Q: What does PBEsol+SOC give for CaYCuSi (space group F-43m)?
A: The unit cell volume is 333.6 Å³, the number of formula units Z is 4 and the volume per atom is 20.85 Å³.

Q: What does DFT (r2SCAN) give for LaGaO3 (space group Pm-3m)?
A: The unit cell volume is 58.35 Å³, the number of atoms in the cell is 5 and the volume per atom is 11.67 Å³.

Task: estimate the GFN1-xTB (tight binding) result for Ga6AlInP8 (space group Pm).
Answer: cell volume 362.2 Å³ and number of formula units Z 1

Task: estimate the r2SCANh result for GeSi2S6 (space group C2/c).
Answer: volume of the unit cell (36 atoms) 820.8 Å³

Q: What does PET-MAD-S 1.6+D3(BJ) (machine-learned potential) give for LiHfPdAl (space group F-43m)?
A: The conventional cell volume (16 atoms) is 245.9 Å³.

Q: What does hybrid DFT (HSE06) give for Al8Sb7P (space group F-43m)?
A: The unit-cell volume (64 atoms) is 1800 Å³.

Task: estimate the PBE+D3(BJ) result for TiSSe (space group R3m).
Answer: unit-cell volume (hexagonal axes) 175.0 Å³ and number of atoms in the cell 9

Task: estimate the DFT (r2SCAN) result for pyrite IrO2.
Answer: cell volume 116.5 Å³ and number of atoms in the cell 12

Q: What does PBE+U give for Li3Cr2MnO6 (space group P-1)?
A: The cell volume (12 atoms) is 111.7 Å³.

Task: estimate the r2SCAN+rVV10 result for low-temperature monoclinic BiPO4.
Answer: cell volume 293.0 Å³ and number of formula units Z 4

Q: What does DFT (PBE) give for Mg4CBr4 (space group I4/mmm)?
A: The cell volume is 364.8 Å³ and the number of atoms in the cell is 18.

Task: estimate the MACE-MPA-0 (machine-learned potential) result for Ag2HgSiSTe3 (space group Cm).
Answer: conventional cell volume 494.1 Å³ and number of formula units Z 2